Simulation summary

compound  symmetry  case  functional  remark  result
CuY4PSe2  P2/m  -  r²SCAN  -  interband contribution to ε_2 at 0.5 eV 46; interband contribution to ε_2 at 0.75 eV 33; interband contribution to ε_2 at 1 eV 20; interband contribution to ε_2 at 1.25 eV 11; interband contribution to ε_2 at 1.5 eV 8.5; interband contribution to ε_2 at 2 eV 4.5
cubic cesium lead chloride  -  electrons as charge carriers  r2SCAN + spin-orbit coupling  -  Seebeck coefficient at 900 K and a carrier concentration of 1e+18 cm⁻³ -442 μV/K; Seebeck coefficient at 900 K and a carrier concentration of 1e+19 cm⁻³ -252 μV/K; Seebeck coefficient at 900 K and a carrier concentration of 1e+20 cm⁻³ -106 μV/K
C in place of Ge at the interface of NiGe(010) on Ge(001)  -  1.55×10¹⁴ per cm²  HSE06  an idealized interface; the same calculation in r2SCAN failed its lab check  impurity energy at the interface relative to the Ge interior -0.79 eV; segregation energy from bulk NiGe -1.42 eV; solute partitioning energy from germanium into NiGe 0.63 eV
BiSbS3  Pnma  -  HSE06+D3  -  ΔE_f -0.4 eV/atom
Ag3Mg/amorphous ZrO2 interface  -  -  r²SCAN  a learned potential made the glass  work function of the separated electrode 3.548 eV; unrelaxed interfacial separation energy per unit area 1.422 J m⁻²
Na2LaO6I  R-3  -  r²SCAN  -  static relative permittivity 15
AlCaSr  C2/m  -  r²SCAN  -  avg. Bader charge (Sr) 1.20 e; avg. Bader charge (Ca) 0.52 e; avg. Bader charge (Al) -1.68 e
PtBa8As2  C2/m  -  r²SCAN  -  shortest Ba–Pt bond length 3.17 Å; shortest Ba–As bond length 3.24 Å
Sr3Fe2PdO9  P-3m1  -  r2SCAN+U  -  compression modulus 158 GPa
InAs (110)/BeAl2O4 (010) heterointerface  -  -  r2SCAN+rVV10 with HSE06 band edges  -  valence band discontinuity ΔE_v (positive if higher in InAs) 3.71 eV; conduction band discontinuity ΔE_c (positive if higher in InAs) -4.40 eV
PtMn2Cr  P4/mmm  -  r²SCAN  -  electron occupation of the 3d subshell per chromium atom 5.0; centre of gravity of the occupied Cr 3d states with respect to the Fermi energy -2.59 eV; electron occupation of the 3d subshell per manganese atom 5.6; centre of gravity of the occupied Mn 3d states with respect to the Fermi energy -3.17 eV; electron occupation of the 5d subshell per platinum atom 9.1; centre of gravity of the occupied Pt 5d states with respect to the Fermi energy -4.07 eV
BaH2SiP4O14  P-1  -  r²SCAN  -  conduction-band Fröhlich electron–phonon coupling constant 3.14; binding energy of the electron polaron 195 meV; polaronic electron mass 1.1 m_e; averaged LO-phonon energy E_LO 59 meV
WScO4  Cmmm  -  r2SCAN+U  -  ΔE_hull 0.0 meV atom⁻¹; ρ 6.93 g cm⁻³
Na2SrAg2Sb2  R-3m  -  r2SCAN+rVV10 shifted to the HSE06 gap  -  long-wavelength refractive index 3.43; high-frequency dielectric constant ε_∞ 11.8; n at 589 nm 4.36; optical anisotropy Δn in the long-wavelength limit 0.861; optical anisotropy Δn (589 nm) 0.342; direct optical absorption onset E_onset at 1 μm⁻¹ 0.71 eV
Fm-3m BaF2(110) on P3221 SiO2(10-11), fit 2  -  -  r2SCAN+rVV10  -  closest atomic contact across the interface 1.61 Å
PtPd4MnAs  P4/mmm  -  r²SCAN  -  electron occupation of the 4s subshell per arsenic atom 1.6; centre of gravity of the occupied As 4s states with respect to the Fermi energy -12.22 eV; electron occupation of the 4p subshell per arsenic atom 3.4; centre of gravity of the occupied As 4p states with respect to the Fermi energy -4.88 eV
La4ZnTe3  Cmmm  (201) surface  r²SCAN  -  workfunction 3.0 eV
TmTlGeCl6  P312  -  r2SCAN+rVV10  -  ΔE_f -1.8 eV/atom
manganese thiochromite (MnCr2S4)  C2/m  -  r²SCAN  -  root-mean-square displacement of Mn along one axis at 0 K 0.050 Å; root-mean-square displacement of Cr along one axis at 0 K 0.042 Å; root-mean-square displacement of S along one axis at 0 K 0.048 Å
CeCaAs2  R-3m  -  r²SCAN  -  volume per atom 27 Å^3/atom
Fe(SO4)2  C2/m  -  r2SCAN+U+rVV10  -  ρ 3.13 g cm⁻³
Pb2SnFeO6  R-3  R-3 ordered phase, 0% dissimilar pairs  rVV10  -  net magnetization 0.2 Bohr magnetons per atom
NiRh3Zn4  P4/mmm  -  PBEsol+DMFT at 600 K with a fixed double counting, paramagnetic  -  paramagnetic DMFT band gap 0.0 eV; m*/m_DFT from DMFT 1.20; linear specific-heat coefficient γ (DMFT, per f.u.) 9.9 mJ/(mol K²); largest unscreened (instantaneous) local moment along one axis within DMFT 1.07 μB; largest long-lived local moment along one axis in paramagnetic DMFT 0.10 μB
K2Mg(CO3)2  R-3m  electrons  r2SCAN + spin-orbit coupling  -  Seebeck coefficient at 300 K and a carrier concentration of 1e+18 cm⁻³ -510 μV/K; Seebeck coefficient at 300 K and a carrier concentration of 1e+19 cm⁻³ -314 μV/K; Seebeck coefficient at 300 K and a carrier concentration of 1e+20 cm⁻³ -136 μV/K; Seebeck coefficient at 300 K and a carrier concentration of 1e+21 cm⁻³ -35 μV/K